Calculations on LuPaO4 (space group I41/amd) with r²SCAN yield a volume of the conventional unit cell of 301.0 Å³ and a number of atoms in the cell of 24.
With r²SCAN, we obtain for Ca4Ir7Ge6 (space group Im-3m) a volume of the conventional unit cell (Z = 2) of 580.4 Å³ and a volume per atom of 17.07 Å³.
Calculations on Zr2TiMoS8 (space group P2/m) with LDA yield a volume of the conventional unit cell of 223.1 Å³ and a number of atoms in the cell of 12.
Calculations on ordered Hg0.75Zn0.25Se (space group I-42m) with GGA-PBEsol yield a volume of the conventional unit cell (16 atoms) of 432.5 Å³.